DFT results

* Zr2SnSb3 (space group P-4m2): the RPA on the bulk modulus (on r2SCAN's orbitals) bulk modulus K calculated within the RPA 96 GPa
* InGa3O6 (space group P-1): the RPA on the bulk modulus (on r2SCAN's orbitals) bulk modulus K calculated within the RPA 164.2 GPa
* Al₃BC (space group P6₃/mmc): the RPA on the bulk modulus (on r2SCAN's orbitals) bulk modulus K calculated within the RPA 145 GPa
* ZnHf₃O (space group Pm3̄m): the RPA on the bulk modulus (on r2SCAN's orbitals) bulk modulus K calculated within the RPA 146.3 GPa
* Mg3V2O8 (space group Cmce): the RPA on the bulk modulus (on r2SCAN's orbitals) bulk modulus K calculated within the RPA 116 GPa
* Rh₅ThAs₂ (space group Immm): the RPA on the bulk modulus (on r2SCAN's orbitals) bulk modulus K calculated within the RPA 198 GPa